DFT results

PBEsol+DMFT run on TiReSTe₃ (P3m1, #156) finished: electronic heat capacity coefficient γ = 10.458 mJ/(mol K²)
PBEsol+DMFT run on TaIrRhZn (I4̄m2, #119) finished: electronic heat capacity coefficient γ = 2.752 mJ/(mol K²)
r2SCAN run on Ca₃Rh₂Cu (P4/mmm, #123) finished: energy above hull = 143 meV/atom, cohesive energy = 3.71 eV/atom, states at Fermi level = 0.40 per eV per atom, unenhanced Sommerfeld coefficient = 5.64 mJ/(mol K²), density = 5.29 g/cm³
r2SCAN run on MgRh₂In₂ (P4/mbm, #127) finished: energy above hull = 69 meV/atom, cohesive energy = 3.95 eV/atom, states at Fermi level = 0.35 per eV per atom, unenhanced Sommerfeld coefficient = 4.10 mJ/(mol K²), density = 8.55 g/cm³
r2SCAN+U+rVV10 run on K₂NaCu₂Cl₆ (C2/m, #12) finished: energy above hull = 74 meV/atom, states at Fermi level = 0.45 per eV per atom, unenhanced Sommerfeld coefficient = 11.6 mJ/(mol K²), density = 2.58 g/cm³
r2SCAN run on CaYPd₂Si₄ (Amm2, #38) finished: energy above hull = 51 meV/atom, cohesive energy = 4.89 eV/atom, states at Fermi level = 0.32 per eV per atom, unenhanced Sommerfeld coefficient = 6.00 mJ/(mol K²), density = 5.18 g/cm³
r2SCAN+rVV10 run on Ba2Ag4Sb3As (P-4m2) finished: energy above hull = 23 meV/atom, cohesive energy = 3.42 eV/atom, states at Fermi level = 0.37 per eV per atom, unenhanced Sommerfeld coefficient = 8.7 mJ/(mol K²), density = 7.35 g/cm³, formation energy with spin-orbit coupling = -0.567 eV/atom
r2SCAN run on Pt₂InAl (Pmmm, #47) finished: energy above hull = 101 meV/atom, cohesive energy = 5.10 eV/atom, states at Fermi level = 0.26 per eV per atom, unenhanced Sommerfeld coefficient = 2.40 mJ/(mol K²), density = 13.72 g/cm³, formation energy with spin-orbit coupling = -0.731 eV/atom
r2SCAN run on cubic Y2O3 (Ia-3) finished: isochoric heat capacity (50 K) = 11.5 J/(mol K), isochoric heat capacity (100 K) = 39.0 J/(mol K), isochoric heat capacity (200 K) = 81.0 J/(mol K), isochoric heat capacity (298 K) = 100.5 J/(mol K), isochoric heat capacity (600 K) = 118.0 J/(mol K), isochoric heat capacity (1000 K) = 122.0 J/(mol K); vs lab value: heat capacity 102.4 J/(mol K) (298.26 K)
r2SCAN run on Sc₂ZrN (Immm, #71) finished: energy above hull = 106 meV/atom, cohesive energy = 5.63 eV/atom, states at Fermi level = 0.77 per eV per atom, unenhanced Sommerfeld coefficient = 7.28 mJ/(mol K²), density = 4.41 g/cm³
r2SCAN run on Ca₁₁Fe₂N₁₀ (Cm, #8) finished: vibrational entropy (50 K) = 28 J/(mol K), vibrational entropy (100 K) = 122 J/(mol K), vibrational entropy (200 K) = 334 J/(mol K), vibrational entropy (298 K) = 506 J/(mol K), vibrational entropy (600 K) = 862 J/(mol K), vibrational entropy (1000 K) = 1145 J/(mol K)
r2SCAN run on MgMn₂Pt₃ (P4/mmm, #123) finished: energy above hull = 18 meV/atom, cohesive energy = 4.99 eV/atom, states at Fermi level = 0.22 per eV per atom, unenhanced Sommerfeld coefficient = 3.18 mJ/(mol K²), density = 13.28 g/cm³, formation energy with spin-orbit coupling = -0.766 eV/atom
r2SCAN run on ScGaO₃ (R3̄, #148) finished: isochoric heat capacity (50 K) = 7.5 J/(mol K), isochoric heat capacity (100 K) = 31.0 J/(mol K), isochoric heat capacity (200 K) = 72.5 J/(mol K), isochoric heat capacity (298 K) = 94.5 J/(mol K), isochoric heat capacity (600 K) = 115.5 J/(mol K), isochoric heat capacity (1000 K) = 121.5 J/(mol K)
r2SCAN run on TiTa₂Pt (Ama2, #40) finished: energy above hull = 0.0 meV/atom, cohesive energy = 7.15 eV/atom, states at Fermi level = 0.46 per eV per atom, unenhanced Sommerfeld coefficient = 4.28 mJ/(mol K²), density = 15.03 g/cm³, formation energy with spin-orbit coupling = -0.597 eV/atom
PBEsol+DMFT run on VSe₂ (R3m, #160), at 0.5 GPa finished: electronic heat capacity coefficient γ = 14.280 mJ/(mol K²)
r2SCAN run on CrIr₃ (P6₃/mmc, #194) finished: energy above hull = 41 meV/atom, cohesive energy = 6.42 eV/atom, states at Fermi level = 0.66 per eV per atom, unenhanced Sommerfeld coefficient = 6.20 mJ/(mol K²), density = 19.08 g/cm³, formation energy with spin-orbit coupling = -0.209 eV/atom
r2SCAN run on wurtzstannite Cu₂ZnSiSe₄ finished: isochoric heat capacity (50 K) = 64.0 J/(mol K), isochoric heat capacity (100 K) = 125.6 J/(mol K), isochoric heat capacity (200 K) = 171.2 J/(mol K), isochoric heat capacity (298 K) = 185.6 J/(mol K), isochoric heat capacity (600 K) = 196.0 J/(mol K), isochoric heat capacity (1000 K) = 198.4 J/(mol K)
r2SCAN+U run on LiMnFeF6 (P321) finished: isochoric heat capacity (50 K) = 29.7 J/(mol K), isochoric heat capacity (100 K) = 87.3 J/(mol K), isochoric heat capacity (200 K) = 160.2 J/(mol K), isochoric heat capacity (298 K) = 189.9 J/(mol K), isochoric heat capacity (600 K) = 215.1 J/(mol K), isochoric heat capacity (1000 K) = 220.5 J/(mol K)
r2SCAN run on InP₄N₇ (Pmn2₁, #31) finished: vibrational entropy (50 K) = 16 J/(mol K), vibrational entropy (100 K) = 43 J/(mol K), vibrational entropy (200 K) = 104 J/(mol K), vibrational entropy (298 K) = 163 J/(mol K), vibrational entropy (600 K) = 312 J/(mol K), vibrational entropy (1000 K) = 446 J/(mol K)
PBEsol+DMFT run on V₂STe₃ (P3̄m1, #164) finished: electronic heat capacity coefficient γ = 41.616 mJ/(mol K²)
PBEsol run on Ba2SrSnO (P4/mmm) finished: mean linear thermal expansion coefficient at 300 K = 17.07 10⁻⁶/K, mean Grüneisen parameter at 300 K = 1.671, heat capacity at constant pressure at 300 K = 123.50 J/(mol K), entropy at 298.15 K = 224.55 J/(mol K)
r2SCAN run on Pd₆Cu₅P (Immm, #71) finished: energy above hull = 13 meV/atom, cohesive energy = 4.19 eV/atom, states at Fermi level = 0.28 per eV per atom, unenhanced Sommerfeld coefficient = 7.9 mJ/(mol K²), density = 10.3 g/cm³
harmonic phonons (r2SCAN+U, with PBEsol+U's Born charges) run on SrV₂O₅ (Pmmn, #59) finished: ratio of the lowest phonon gap's upper edge to its lower (1 if there is no gap) by r2SCAN+U = 1.09, zero-point energy by r2SCAN+U = 71.1 meV per atom, vibrational entropy at 298 K by r2SCAN+U = 150.4 J/(mol K), harmonic heat capacity at 298 K by r2SCAN+U = 148.0 J/(mol K)
PBEsol+DMFT run on CoPtCu (I4mm, #107), (100) surface plane, 5.3 Å film finished: electronic heat capacity coefficient γ = 89.46 mJ/(mol K²)
r2SCAN, harmonic, at constant volume run on Nb₃B₂ (P4/mbm, #127), element: Nb finished: harmonic heat capacity at 298 K by r2SCAN = 97.5 J/(mol K)
PBEsol run on GaAl₂P₃ (Immm, #71) finished: lowest optical phonon at the zone centre (negative if imaginary) = 103.7 cm⁻¹, mean linear thermal expansion coefficient at 300 K = 14.43 10⁻⁶/K, mean Grüneisen parameter at 300 K = 1.895, heat capacity at constant pressure at 300 K = 142.98 J/(mol K), entropy at 298.15 K = 182.22 J/(mol K)
r2SCAN run on La₂Ni₆ZnGe (C2/m, #12) finished: energy above hull = 74 meV/atom, cohesive energy = 4.46 eV/atom, states at Fermi level = 0.62 per eV per atom, unenhanced Sommerfeld coefficient = 14.5 mJ/(mol K²), density = 7.64 g/cm³
PBEsol run on ZrSe₂ (C2/m, #12) finished: lowest optical phonon at the zone centre (negative if imaginary) = 54.34 cm⁻¹, mean linear thermal expansion coefficient at 300 K = 12.41 10⁻⁶/K, mean Grüneisen parameter at 300 K = 0.946, heat capacity at constant pressure at 300 K = 72.33 J/(mol K), entropy at 298.15 K = 114.93 J/(mol K)
r2SCAN run on PuIr3B2 (P6/mmm) finished: energy above hull = 0.0 meV/atom, cohesive energy = 6.84 eV/atom, states at Fermi level = 0.32 per eV per atom, unenhanced Sommerfeld coefficient = 4.56 mJ/(mol K²), density = 17.3 g/cm³, formation energy with spin-orbit coupling = -0.649 eV/atom
r2SCAN+rVV10 run on Ga₂GeTe (I4̄2d, #122) finished: isochoric heat capacity (50 K) = 36.0 J/(mol K), isochoric heat capacity (100 K) = 66.8 J/(mol K), isochoric heat capacity (200 K) = 88.4 J/(mol K), isochoric heat capacity (298 K) = 94.4 J/(mol K), isochoric heat capacity (600 K) = 98.4 J/(mol K), isochoric heat capacity (1000 K) = 99.2 J/(mol K)
r2SCAN run on TiCoGe2 (Pbam) finished: energy above hull = 32 meV/atom, cohesive energy = 4.69 eV/atom, states at Fermi level = 0.56 per eV per atom, unenhanced Sommerfeld coefficient = 5.32 mJ/(mol K²), density = 7.55 g/cm³
r2SCAN run on LaCo₂In (Pmma, #51) finished: energy above hull = 109 meV/atom, cohesive energy = 4.17 eV/atom, states at Fermi level = 0.71 per eV per atom, unenhanced Sommerfeld coefficient = 6.68 mJ/(mol K²), density = 7.65 g/cm³